With r²SCAN, we obtain for Hf3Cu2Zn7 [R-3m] an average Bader volume per Hf atom of 16.4 Å3, an average Bader volume per Cu atom of 14.4 Å3 and an average Bader volume per Zn atom of 14.9 Å3.
Calculations on a fluorine-for-selenium substitution in K2GeSe3 [P-1] (site 2i at 0.37 0.81 0.92, in the growth that favours it most) with r2SCAN+rVV10 with HSE06 band edges yield a formation energy at the VBM for charge state +1 of -0.38 eV and a formation energy at the VBM for charge state -1 of 3.10 eV.